Simulation summary

crystal  space group  functional  result
BaLa2In3 intermetallic  P4/mmm  PBE  cell volume (Z = 1) 201.2 Å³
zinc oxide (ZnO)  F-43m  PBEsol+U  unit cell volume 85.25 Å³; number of atoms in the cell 8; volume per atom 10.66 Å³
zirconium titanium silicide (ZrTi3Si4)  Pm  PET-OMAD-S (machine-learned potential)  conventional cell volume (8 atoms) 122.0 Å³; volume per atom 15.25 Å³
β-Sn  I41/amd  PBEsol  conventional cell volume (4 atoms) 106.7 Å³